Computed values

At the DFT (r2SCAN) level, Ti5Ge2As2 in Cmce shows a number of 4s electrons per arsenic atom in filled states of 1.6, an arsenic 4s band centre (filled states only, Fermi level at zero) of -11.86 eV, a number of 4p electrons per arsenic atom in filled states of 3.9 and an arsenic 4p band centre (filled states only, Fermi level at zero) of -3.93 eV.
At the DFT (r2SCAN) level, Al12RhMg16 in R3m shows a number of 4d electrons per rhodium atom in filled states of 8.7, a rhodium 4d band centre (filled states only, Fermi level at zero) of -2.57 eV, a number of 3p electrons per aluminum atom in filled states of 3.0 and an aluminum 3p band centre (filled states only, Fermi level at zero) of -3.27 eV.
At the r2SCAN+rVV10 level, PaCe3Na4Te8 in R-3m shows a number of 5s electrons per tellurium atom in filled states of 1.7, a tellurium 5s band centre (filled states only, Fermi level at zero) of -11.53 eV, a number of 5p electrons per tellurium atom in filled states of 4.7 and a tellurium 5p band centre (filled states only, Fermi level at zero) of -3.13 eV.
At the r2SCAN+rVV10 level, VTe4 in P4/mcc shows a number of 3d electrons per vanadium atom in filled states of 3.9, an occupied V 3d band center relative to the valence band maximum of -1.59 eV, a number of 5s electrons per tellurium atom in filled states of 1.9, an occupied Te 5s band center relative to the valence band maximum of -11.22 eV, a number of 5p electrons per tellurium atom in filled states of 4.1 and an occupied Te 5p band center relative to the valence band maximum of -2.93 eV.
According to DFT (r2SCAN), GaZn6Ru2 in C2/m has a number of 4p electrons per gallium atom in filled states of 2.7 and a gallium 4p band centre (filled states only, Fermi level at zero) of -4.47 eV.
At the DFT (r2SCAN) level, AlRuMn2 in F-43m shows a number of 3d electrons per manganese atom in filled states of 5.6, a manganese 3d band centre (filled states only, Fermi level at zero) of -3.16 eV, a number of 4d electrons per ruthenium atom in filled states of 7.6, a ruthenium 4d band centre (filled states only, Fermi level at zero) of -2.64 eV, a number of 3p electrons per aluminum atom in filled states of 2.6 and an aluminum 3p band centre (filled states only, Fermi level at zero) of -3.62 eV.
According to r2SCAN+U, V11NiSr2O22 in Pm has a number of 3d electrons per nickel atom in filled states of 8.2, an occupied Ni 3d band center relative to the valence band maximum of -4.03 eV, a number of 3d electrons per vanadium atom in filled states of 3.0, an occupied V 3d band center relative to the valence band maximum of -3.30 eV, a number of 2p electrons per oxygen atom in filled states of 5.0 and an occupied O 2p band center relative to the valence band maximum of -4.57 eV.
According to DFT (r2SCAN), CuPt4Y2As3 in P-4m2 has a number of 4d electrons per yttrium atom in filled states of 2.1, an yttrium 4d band centre (filled states only, Fermi level at zero) of -2.94 eV, a number of 5d electrons per platinum atom in filled states of 8.9, a platinum 5d band centre (filled states only, Fermi level at zero) of -3.95 eV, a number of 3d electrons per copper atom in filled states of 9.7 and a copper 3d band centre (filled states only, Fermi level at zero) of -2.82 eV.
At the DFT (r2SCAN) level, CaPb2WO6 in P21/c shows a number of 2p electrons per oxygen atom in filled states of 5.0 and an occupied O 2p band center relative to the valence band maximum of -2.61 eV.
At the DFT (r2SCAN) level, CoFeSrSi2 in I-4m2 shows a number of 3d electrons per iron atom in filled states of 7.0, an iron 3d band centre (filled states only, Fermi level at zero) of -2.04 eV, a number of 3d electrons per cobalt atom in filled states of 8.0, a cobalt 3d band centre (filled states only, Fermi level at zero) of -2.03 eV, a number of 3p electrons per silicon atom in filled states of 3.2 and a silicon 3p band centre (filled states only, Fermi level at zero) of -3.06 eV.
At the DFT (r2SCAN) level, Sc2HfRh5Si2 in P4/mbm shows a number of 3d electrons per scandium atom in filled states of 1.7, a scandium 3d band centre (filled states only, Fermi level at zero) of -2.62 eV, a number of 5d electrons per hafnium atom in filled states of 2.8, a hafnium 5d band centre (filled states only, Fermi level at zero) of -2.91 eV, a number of 4d electrons per rhodium atom in filled states of 8.4 and a rhodium 4d band centre (filled states only, Fermi level at zero) of -3.23 eV.
At the DFT (r2SCAN) level, NbTaO4 in I4_1md shows a number of 5d electrons per tantalum atom in filled states of 2.6, an occupied Ta 5d band center relative to the valence band maximum of -5.60 eV, a number of 4d electrons per niobium atom in filled states of 2.9, an occupied Nb 4d band center relative to the valence band maximum of -4.33 eV, a number of 2p electrons per oxygen atom in filled states of 4.9 and an occupied O 2p band center relative to the valence band maximum of -5.60 eV.
At the DFT (r2SCAN) level, Zn2AuZr3 in P4/mmm shows a number of 4d electrons per zirconium atom in filled states of 3.4, a zirconium 4d band centre (filled states only, Fermi level at zero) of -1.90 eV, a number of 5d electrons per gold atom in filled states of 9.5, a gold 5d band centre (filled states only, Fermi level at zero) of -5.22 eV, a number of 3d electrons per zinc atom in filled states of 9.9 and a zinc 3d band centre (filled states only, Fermi level at zero) of -7.38 eV.
According to r2SCAN+rVV10, UHIBr in R3m has a number of 6d electrons per uranium atom in filled states of 2.1, a number of 5f electrons per uranium atom in filled states of 3.2, an occupied U 5f band center relative to the valence band maximum of -0.33 eV, a number of 1s electrons per hydrogen atom in filled states of 1.1, an occupied H 1s band center relative to the valence band maximum of -4.37 eV and a number of 5p electrons per iodine atom in filled states of 5.1.
At the r2SCAN+U level, Pu3NaCs4O12 in I4/m shows a number of 5p electrons per cesium atom in filled states of 5.9, an occupied Cs 5p band center relative to the valence band maximum of -6.45 eV, a number of 6d electrons per plutonium atom in filled states of 1.6, an occupied Pu 6d band center relative to the valence band maximum of -3.58 eV, a number of 5f electrons per plutonium atom in filled states of 4.8 and an occupied Pu 5f band center relative to the valence band maximum of -2.07 eV.
According to DFT (r2SCAN), Sc5Rh6In in Immm has a number of 3d electrons per scandium atom in filled states of 1.8, a scandium 3d band centre (filled states only, Fermi level at zero) of -2.74 eV, a number of 4d electrons per rhodium atom in filled states of 8.4, a rhodium 4d band centre (filled states only, Fermi level at zero) of -2.86 eV, a number of 5s electrons per indium atom in filled states of 1.1 and an indium 5s band centre (filled states only, Fermi level at zero) of -6.76 eV.
At the DFT (r2SCAN) level, Li2SrSiS4 in I-42m shows a number of 3p electrons per silicon atom in filled states of 2.2, a number of 3p electrons per sulfur atom in filled states of 5.0 and an occupied S 3p band center relative to the valence band maximum of -2.04 eV.
According to DFT (r2SCAN), La3Si2O8F in C2/c has a number of 5d electrons per lanthanum atom in filled states of 1.0, an occupied La 5d band center relative to the valence band maximum of -2.64 eV, a number of 4f electrons per lanthanum atom in filled states of 0.2, an occupied La 4f band center relative to the valence band maximum of -1.70 eV, a number of 3p electrons per silicon atom in filled states of 0.8 and an occupied Si 3p band center relative to the valence band maximum of -3.61 eV.
At the DFT (r2SCAN) level, GaInAg2Ba in Imm2 shows a number of 5p electrons per indium atom in filled states of 2.5, an indium 5p band centre (filled states only, Fermi level at zero) of -2.40 eV, a number of 4s electrons per gallium atom in filled states of 1.3, a gallium 4s band centre (filled states only, Fermi level at zero) of -6.21 eV, a number of 4p electrons per gallium atom in filled states of 2.7 and a gallium 4p band centre (filled states only, Fermi level at zero) of -2.26 eV.
According to DFT (r2SCAN), In3Pt2ScY2 in Amm2 has a number of 5s electrons per indium atom in filled states of 1.1, an indium 5s band centre (filled states only, Fermi level at zero) of -5.77 eV, a number of 5p electrons per indium atom in filled states of 2.2 and an indium 5p band centre (filled states only, Fermi level at zero) of -2.59 eV.
At the DFT (r2SCAN) level, InNbRh2 in I4/mmm shows a number of 4d electrons per rhodium atom in filled states of 8.3, a rhodium 4d band centre (filled states only, Fermi level at zero) of -3.11 eV, a number of 4d electrons per niobium atom in filled states of 4.0, a niobium 4d band centre (filled states only, Fermi level at zero) of -3.21 eV, a number of 5s electrons per indium atom in filled states of 1.1 and an indium 5s band centre (filled states only, Fermi level at zero) of -7.10 eV.
According to r2SCAN+rVV10, C10H9BrN4S in P-1 has a number of 2p electrons per carbon atom in filled states of 2.7, an occupied C 2p band center relative to the valence band maximum of -5.26 eV, a number of 1s electrons per hydrogen atom in filled states of 0.7, an occupied H 1s band center relative to the valence band maximum of -6.11 eV, a number of 2p electrons per nitrogen atom in filled states of 3.1 and an occupied N 2p band center relative to the valence band maximum of -5.24 eV.
At the DFT (r2SCAN) level, Pt2Ni5Mn in Pbam shows a number of 3d electrons per manganese atom in filled states of 5.6, a manganese 3d band centre (filled states only, Fermi level at zero) of -2.67 eV, a number of 3d electrons per nickel atom in filled states of 8.8, a nickel 3d band centre (filled states only, Fermi level at zero) of -2.06 eV, a number of 5d electrons per platinum atom in filled states of 9.1 and a platinum 5d band centre (filled states only, Fermi level at zero) of -3.82 eV.
At the DFT (r2SCAN) level, In2Ni9W in P4/mmm shows a number of 5d electrons per tungsten atom in filled states of 5.0, a tungsten 5d band centre (filled states only, Fermi level at zero) of -4.07 eV, a number of 3d electrons per nickel atom in filled states of 8.9, a nickel 3d band centre (filled states only, Fermi level at zero) of -2.02 eV, a number of 5s electrons per indium atom in filled states of 1.3 and an indium 5s band centre (filled states only, Fermi level at zero) of -6.82 eV.
At the r2SCAN+U+rVV10 level, MoAg3Cl7 in Cm shows a number of 4d electrons per silver atom in filled states of 9.9, an occupied Ag 4d band center relative to the valence band maximum of -1.99 eV, a number of 4d electrons per molybdenum atom in filled states of 4.4, a number of 3p electrons per chlorine atom in filled states of 5.5 and an occupied Cl 3p band center relative to the valence band maximum of -2.85 eV.
According to r2SCAN+U, CoCuAs2O7 in P1 has a number of 4p electrons per arsenic atom in filled states of 1.2, an occupied As 4p band center relative to the valence band maximum of -5.90 eV, a number of 2p electrons per oxygen atom in filled states of 5.0 and an occupied O 2p band center relative to the valence band maximum of -3.63 eV.
At the r2SCAN+rVV10 level, AuSnTe in P213 shows a number of 5s electrons per tellurium atom in filled states of 1.9, a tellurium 5s band centre (filled states only, Fermi level at zero) of -11.59 eV, a number of 5p electrons per tellurium atom in filled states of 4.4 and a tellurium 5p band centre (filled states only, Fermi level at zero) of -3.18 eV.
According to r2SCAN+rVV10, C11H4F3NS in P-1 has a number of 2p electrons per carbon atom in filled states of 2.6, an occupied C 2p band center relative to the valence band maximum of -5.25 eV, a number of 1s electrons per hydrogen atom in filled states of 0.7, an occupied H 1s band center relative to the valence band maximum of -5.68 eV, a number of 2p electrons per nitrogen atom in filled states of 3.6 and an occupied N 2p band center relative to the valence band maximum of -4.32 eV.
According to r2SCAN+rVV10, C16H14N4O6 in C2/c has a number of 2p electrons per nitrogen atom in filled states of 3.5 and an occupied N 2p band center relative to the valence band maximum of -6.67 eV.
At the r2SCAN+U level, SnSc2FeO6 in P1 shows a number of 5p electrons per tin atom in filled states of 0.9, an occupied Sn 5p band center relative to the valence band maximum of -5.44 eV, a number of 2p electrons per oxygen atom in filled states of 5.1 and an occupied O 2p band center relative to the valence band maximum of -3.80 eV.
According to DFT (r2SCAN), MoAl3Mg2S8 in R-3m has a number of 3p electrons per aluminum atom in filled states of 1.7, a number of 4d electrons per molybdenum atom in filled states of 4.8, an occupied Mo 4d band center relative to the valence band maximum of -1.93 eV, a number of 3p electrons per sulfur atom in filled states of 4.9 and an occupied S 3p band center relative to the valence band maximum of -2.86 eV.
According to DFT (r2SCAN), ZnRhNiMn in F-43m has a number of 3d electrons per manganese atom in filled states of 5.6, a manganese 3d band centre (filled states only, Fermi level at zero) of -2.52 eV, a number of 3d electrons per nickel atom in filled states of 8.9, a nickel 3d band centre (filled states only, Fermi level at zero) of -1.76 eV, a number of 4d electrons per rhodium atom in filled states of 8.7 and a rhodium 4d band centre (filled states only, Fermi level at zero) of -2.45 eV.